Calculated properties

Q: What does r²SCAN+U give for tetragonal Ba2TiO3F (P4/nmm)?
A: The D_calc is 5.71 g/cm3.

Q: What does r²SCAN+rVV10 give for amorphous Ge32As14Se54 (remark: a learned potential made the glass)?
A: The material density is 4.450 g/cm3, the modulus of elasticity in tension is 21.106 GPa, the mean coordination number ⟨r⟩ is 2.763, the mean bond length ⟨d⟩ is 2.421 Å and the energy of formation ΔEf is -0.132 eV per atom.

Q: What does r2SCAN give for rhombohedral CaGeSe2O8 (R-3m)?
A: The D_calc is 4.054 g/cm3, the mean NN distance is 1.765 Å, the a-axis lattice constant is 5.656 Å, the c is 17.68 Å and the average distance from the Se site to its 4 nearest neighbors is 1.655 Å.

Q: What does LAK give for antifluorite rubidium selenide (Fm-3m)?
A: The D_calc is 3.20 g/cm3.
Experimentally, Rb2Se (Fm-3m) has a density of 3.22 g/cm³.

Q: What does r2SCAN give for Fe67Ti19Zr14 glass (remark: a learned potential made the glass)?
A: The material density is 6.895 g/cm3, the mean coordination number ⟨r⟩ is 12.54, the mean bond length ⟨d⟩ is 2.735 Å and the energy of formation ΔEf is 0.020 eV per atom.

Q: What does r2SCAN give for trigonal Ti3O (P-31c)?
A: The D_calc is 4.91 g/cm3, the energy relative to the most stable decomposition products is 6 meV/atom, the cohesive energy of the solid is 5.75 eV per atom and the DOS at the Fermi level is 0.53 per eV per atom.

Q: What does r²SCAN+U give for monoclinic lutetium titanate (P21)?
A: The D_calc is 7.42 g/cm3.
When Lu2Ti2O7 (Fd-3m) is measured, the density is 7290 kg/m³.

Q: What does r²SCAN+rVV10 give for hexagonal Sr5As3H (P63/mcm)?
A: The D_calc is 4.52 g/cm3.

Task: estimate the r2SCAN result for tetragonal CoTiTa3O10 (P42nm).
Answer: D_calc 7.90 g/cm3, energy relative to the most stable decomposition products 51 meV/atom and cohesive energy of the solid 6.98 eV per atom

Q: What does r²SCAN+rVV10 give for amorphous Ge30As7S35Te28 (remark: a learned potential made the glass)?
A: The material density is 4.104 g/cm3, the modulus of elasticity in tension is 19.320 GPa, the mean coordination number ⟨r⟩ is 2.670, the mean bond length ⟨d⟩ is 2.427 Å and the energy of formation ΔEf is -0.110 eV per atom.

Task: estimate the r²SCAN+rVV10 result for amorphous 75.7SiO2–18.3Al2O3–5.9CaO (mol%) (remark: a learned potential made the glass).
Answer: material density 2.360 g/cm3, modulus of elasticity in tension 70.196 GPa, ⟨CN_cation⟩ 4.135, mean bond length ⟨d⟩ 1.729 Å and energy of formation ΔEf -3.023 eV per atom

Task: estimate the r²SCAN+rVV10 result for amorphous 73.2ZnO–9.3In2O3–17.5WO3 (mol%) (remark: a learned potential made the glass).
Answer: material density 6.232 g/cm3, modulus of elasticity in tension 76.820 GPa, ⟨CN_cation⟩ 4.659, mean bond length ⟨d⟩ 1.999 Å and energy of formation ΔEf -1.781 eV per atom

Q: What does r²SCAN+rVV10 give for amorphous 71.8HfO2–22.4Al2O3–5.8La2O3 (mol%) (remark: a learned potential made the glass)?
A: The material density is 7.291 g/cm3, the modulus of elasticity in tension is 136.314 GPa, the ⟨CN_cation⟩ is 5.826, the mean bond length ⟨d⟩ is 2.069 Å and the energy of formation ΔEf is -3.578 eV per atom.

Q: What does r2SCAN give for B3 magnesium selenide?
A: The D_calc is 3.26 g/cm3 and the cohesive energy of the solid is 3.59 eV per atom.
Experimentally, MgSe (phase not stated) has a cohesive energy of 662 kJ/mol (heats of formation). Experimentally, MgSe (rock salt, Fm-3m) has a density of 4.21 g/cm³.

Task: estimate the r2SCAN result for orthorhombic La8AgIn2 (Immm).
Answer: D_calc 6.76 g/cm3

Q: What does r²SCAN+rVV10 give for amorphous 71.8SiO2–19.2Al2O3–9B2O3 (mol%) (remark: a learned potential made the glass)?
A: The material density is 2.368 g/cm3, the modulus of elasticity in tension is 73.806 GPa, the ⟨CN_cation⟩ is 3.904, the mean bond length ⟨d⟩ is 1.637 Å and the energy of formation ΔEf is -2.952 eV per atom.

Task: estimate the r²SCAN+rVV10 result for tetragonal Sm8Bi3O9 (I-4m2).
Answer: D_calc 8.15 g/cm3, energy relative to the most stable decomposition products 48 meV/atom and DOS at the Fermi level 0.09 per eV per atom

Q: What does r2SCAN give for Ba2CoO4 (P21/c)?
A: The D_calc is 5.57 g/cm3, the energy relative to the most stable decomposition products is -12 meV/atom and the cohesive energy of the solid is 5.17 eV per atom.

Task: estimate the r2SCAN result for orthorhombic SrTh2H6 (Immm).
Answer: D_calc 7.22 g/cm3, energy relative to the most stable decomposition products -9 meV/atom, cohesive energy of the solid 3.68 eV per atom and DOS at the Fermi level 0.25 per eV per atom

Task: estimate the OFR2 result for cubic Ti3CBi (Pm-3m).
Answer: D_calc 7.43 g/cm3 and DOS at the Fermi level 1.07 per eV per atom

Task: estimate the r2SCAN result for monoclinic Y4N2Te2S (C2/m).
Answer: D_calc 5.31 g/cm3

Task: estimate the r2SCAN result for C1b MgAgAs.
Answer: D_calc 5.72 g/cm3, cohesive energy of the solid 2.74 eV per atom and DOS at the Fermi level 0.055 per eV per atom

Task: estimate the r²SCAN+U result for Ni15MnO16 (Immm).
Answer: D_calc 6.68 g/cm3 and energy relative to the most stable decomposition products 5 meV/atom

Q: What does r²SCAN+U give for trigonal AgCuRh2O4 (P-3m1)?
A: The D_calc is 7.77 g/cm3 and the energy relative to the most stable decomposition products is 64 meV/atom.

Q: What does r2SCAN give for rock-salt zirconium nitride?
A: The D_calc is 7.25 g/cm3, the cohesive energy of the solid is 7.18 eV per atom and the DOS at the Fermi level is 0.325 per eV per atom.
Experimentally, it has a density of 7290 kg/m³ (theoretical, fully dense) and a cohesive energy of 7.51 eV per atom (cubic, atomization energy from thermochemical data at 298 K).

Q: What does r²SCAN+U give for triclinic Fe2GeO5 (P-1)?
A: The D_calc is 4.95 g/cm3 and the energy relative to the most stable decomposition products is 28 meV/atom.

Task: estimate the r2SCAN result for GeRu2O6 (P21/c).
Answer: D_calc 6.74 g/cm3, energy relative to the most stable decomposition products 6 meV/atom and cohesive energy of the solid 5.12 eV per atom

Task: estimate the r²SCAN+rVV10 result for rhombohedral EuNi3N3 (R-3).
Answer: D_calc 6.83 g/cm3, energy relative to the most stable decomposition products 42 meV/atom, cohesive energy of the solid 4.85 eV per atom and DOS at the Fermi level 0.45 per eV per atom

Task: estimate the r²SCAN+rVV10 result for amorphous Ge43Si8S25Se24 (remark: a learned potential made the glass).
Answer: material density 4.008 g/cm3, modulus of elasticity in tension 33.8 GPa, mean coordination number ⟨r⟩ 3.00, mean bond length ⟨d⟩ 2.394 Å and energy of formation ΔEf -0.201 eV per atom

Task: estimate the r2SCAN result for trigonal Zn3MoO5 (P3).
Answer: D_calc 5.82 g/cm3, energy relative to the most stable decomposition products 45 meV/atom and cohesive energy of the solid 4.46 eV per atom

Q: What does r²SCAN+U give for monoclinic Li4FePtO6 (C2)?
A: The D_calc is 5.81 g/cm3.

Q: What does r²SCAN+rVV10 give for tetragonal LiMnAs (P4/nmm)?
A: The D_calc is 4.23 g/cm3, the energy relative to the most stable decomposition products is -59 meV/atom and the cohesive energy of the solid is 3.41 eV per atom.
In the lab, it shows a density of 4.02 g/cm³ (LiMnP type, measured density).